We ran HSE06 hybrid DFT on the (10-12) surface of BaMg5Bi4 (space group P-3m1) (ending in Mg over Mg and Bi, from the bulk band edges) and found that its surface ionization energy is 3.76 eV.
When Eu2H3I (space group P-3m1) is calculated with HSE06 hybrid DFT, the largest spin moment on one atom is 6.830 μB.
We ran r2SCAN meta-GGA on the (001) surface plane of Zr6N5 (space group I4/mmm) and found that its surface energy is 1.55 J/m2.
When a Mg-for-Cu substitution in AgCu2AsS4 (space group I-42m) is calculated with DD-RSH-CAM, the transition level above valence band (+1/0) is 1.47 eV and the transition level below conduction band (+1/0) is 0.01 eV.
When C8H9NO3 (space group P-1) is calculated with r2SCAN+rVV10, the hole mass (at 17° from [10−1]) is 3.0 m_e, the hole mass (at 23° from [101]) is 10 m_e and the hole mass (at 6° from the normal to the ac plane) is 40 m_e.
When Ru2Ir2BeSi2 (space group Pnma) is calculated with r2SCAN meta-GGA, the highest zone-centre line's slope with pressure is 3.17 cm⁻¹ per GPa, the highest zone-centre line's Grüneisen parameter is 1.90, the highest Raman-active line's slope with pressure is 3.07 cm⁻¹ per GPa, the least Grüneisen parameter of a zone-centre line above 50 cm⁻¹ is 1.12, the bulk modulus under hydrostatic pressure is 266 GPa and the highest vibration at Γ, without the longitudinal shift is 444 cm⁻¹.
When KF (potassium fluoride) (space group F-43m) is calculated with r2SCAN meta-GGA, the density is 1.91 g/cm³ and the cohesive energy is 3.66 eV/atom. In the lab, KF (Fm-3m) shows a cohesive energy of 174 kcal/mol. In the lab, KF (cubic, Fm-3m) shows a density of 2.481 g/cm³.
When the (110) surface plane of ordered Ga0.2Al0.8Sb (space group Imm2) (outermost layer a half-occupied layer of Ga, subsurface Sb) is calculated with r2SCAN+rVV10, the outer atoms move out from slab middle (Ga) is -0.96 Å.
We ran r2SCAN+SOC on Zr2V3Ir (space group R-3m) and found that its formation energy is -0.49 eV/atom.
We ran r2SCAN+rVV10 on amorphous Hf50Al37Ta13 oxide (remark: a learned potential made the glass) and found that its density is 7.52 g/cm³.
When BaAgSb (space group P6_3/mmc) is calculated with HSE06 hybrid DFT, the computed band gap is 0.55 eV.
We ran r2SCAN+rVV10 on the (110) surface plane of Cu2HgSnTe3S (space group Cm) (outermost layer a half-occupied layer of Hg, subsurface Te) and found that its mean surface energy is 0.46 J/m² and its mean tensile surface stress averaged over directions is 0.2 N/m.